{"compound": "MnSb4", "space_group": "#12", "method": "GGA-PBE", "conventional cell volume (Z = 2) [Å³]": 276.2}
{"compound": "KLaAsCl", "space_group": "#160", "method": "GGA-PBEsol", "volume of the conventional unit cell (hexagonal axes, Z = 3) [Å³]": 373.3}
{"compound": "Rb2InH5", "space_group": "#107", "method": "GGA-PBEsol", "volume of the unit cell [Å³]": 310.9, "number of formula units Z": 2, "volume per atom [Å³]": 19.43}
{"compound": "Sn2Mg3As2O2", "space_group": "#139", "method": "r2SCAN meta-GGA", "unit cell volume [Å³]": 320.4, "number of atoms in the cell": 18}
{"compound": "MgO", "method": "PBEsol0", "unit cell volume (8 atoms) [Å³]": 72.67}
{"compound": "Y5RhSn4", "space_group": "#63", "method": "r2SCAN meta-GGA", "unit cell volume [Å³]": 1062, "number of formula units Z": 4}
{"compound": "LiAg4Cu", "space_group": "#38", "method": "HISS", "conventional cell volume [Å³]": 199.1, "number of atoms in the cell": 12}
{"compound": "Ba2BiVO6", "space_group": "#6", "method": "MACE-MPA-0 (machine-learned potential)", "cell volume V [Å³]": 195.5, "number of atoms in the cell": 10}
{"compound": "Au5Pt", "space_group": "#123", "method": "PET-OMAD-S (machine-learned potential)", "unit cell volume (Z = 1) [Å³]": 99.40}
{"compound": "Zr7TiV16O56", "space_group": "#148", "method": "PBE0", "conventional cell volume (hexagonal axes) [Å³]": 4145, "number of formula units Z": 3, "volume per atom [Å³]": 17.27}
{"compound": "PtHg", "space_group": "#123", "method": "GGA-PBE", "unit cell volume [Å³]": 36.32, "number of atoms in the cell": 2}
{"compound": "SrMg5P4", "space_group": "P-3m1", "method": "r2SCAN meta-GGA", "cell volume V (Z = 1) [Å³]": 212.9}
{"compound": "Ca2GeO4", "space_group": "#62", "method": "r2SCAN meta-GGA", "volume of the conventional unit cell [Å³]": 404.6, "number of atoms in the cell": 28}
{"compound": "HfTi2O5", "space_group": "#4", "method": "r²SCAN+U", "volume of the unit cell (32 atoms) [Å³]": 408.3}
{"compound": "CuGeF6", "space_group": "#2", "method": "GGA-PBEsol", "conventional cell volume [Å³]": 96.23, "number of formula units Z": 1}
{"compound": "Hf3TaSi6As2", "space_group": "P-1", "method": "OFR2", "unit cell volume [Å³]": 393.6, "number of atoms in the cell": 24}
{"compound": "Sr2Ca2Cd2As2SbP", "space_group": "#8", "method": "SOGGA", "cell volume [Å³]": 527.8, "number of formula units Z": 2}
{"compound": "K2SCl4I2", "space_group": "#87", "method": "PET-OMAD-S (machine-learned potential)", "cell volume (18 atoms) [Å³]": 530.1}
{"compound": "ScNiB4", "space_group": "#65", "method": "GGA-PBE", "cell volume V [Å³]": 211.2, "number of atoms in the cell": 24}
{"compound": "ZrTiTe4", "space_group": "#10", "method": "r²SCAN+rVV10", "unit-cell volume [Å³]": 174.7, "number of formula units Z": 1}
{"compound": "Ga5AlNP5", "space_group": "#8", "method": "PET-MAD-S 1.6 (machine-learned potential)", "unit cell volume (24 atoms) [Å³]": 447.8, "volume per atom [Å³]": 18.66}
{"compound": "Sc2Ti2O7", "space_group": "I-4", "method": "r²SCAN+rVV10", "unit cell volume (44 atoms) [Å³]": 477.8, "volume per atom [Å³]": 10.86}
{"compound": "AlZrTe", "space_group": "#129", "method": "r²SCAN+rVV10", "volume of the unit cell (Z = 2) [Å³]": 133.4}
{"compound": "Ba3Mg2", "space_group": "#164", "method": "r2SCAN meta-GGA", "volume of the conventional unit cell [Å³]": 247.8, "number of formula units Z": 1, "volume per atom [Å³]": 49.56}
{"compound": "Tl4PbTe3", "space_group": "I4/mcm", "method": "r²SCAN+rVV10", "cell volume V (32 atoms) [Å³]": 1034}
{"compound": "Sc3Hf2NbIr6", "space_group": "#65", "method": "MACE-MPA-0 (machine-learned potential)", "unit-cell volume (Z = 2) [Å³]": 406.7}
{"compound": "Al2Sn2O7", "space_group": "#15", "method": "r²SCAN+rVV10", "volume of the unit cell [Å³]": 561.4, "number of formula units Z": 4, "volume per atom [Å³]": 12.76}
{"compound": "Ti2Ge", "space_group": "P-62m", "method": "MACE-MPA-0 (machine-learned potential)", "unit cell volume (Z = 3) [Å³]": 145.0}
{"compound": "BeB2C2", "space_group": "Pnnm", "method": "revTPSS", "unit cell volume [Å³]": 73.88, "number of formula units Z": 2, "volume per atom [Å³]": 7.388}
{"compound": "BaIrSn", "space_group": "#129", "method": "HSE06 hybrid DFT", "conventional cell volume [Å³]": 171.4, "number of formula units Z": 2}
{"compound": "3R-Ta2CS2", "method": "rVV10", "cell volume (hexagonal axes) [Å³]": 245.1, "number of atoms in the cell": 15, "volume per atom [Å³]": 16.34}
{"compound": "Ca2Cu2ZnO2S2", "space_group": "#139", "method": "LDA+U", "cell volume (Z = 2) [Å³]": 237.5}